Computed values

Ti3Ni12Si in #123
functional: r2SCAN
mean Bader basin volume (Ti): 8.8 Å³
mean Bader basin volume (Ni): 11.7 Å³
mean Bader basin volume (Si): 11.1 Å³

MgPt2 in Cmcm
functional: r2SCAN
mean Bader basin volume (Mg): 5.1 Å³
mean Bader basin volume (Pt): 20.6 Å³

Tl2AmP2S7 in #12
functional: r²SCAN+rVV10
mean Bader basin volume (Tl): 31.4 Å³
mean Bader basin volume (Am): 20.2 Å³
mean Bader basin volume (P): 9.8 Å³
mean Bader basin volume (S): 27.7 Å³

Ba3MnPu2O9 in #150
functional: r²SCAN+U
mean Bader basin volume (Ba): 23.4 Å³
mean Bader basin volume (Mn): 8.9 Å³
mean Bader basin volume (Pu): 14.3 Å³
mean Bader basin volume (O): 13.9 Å³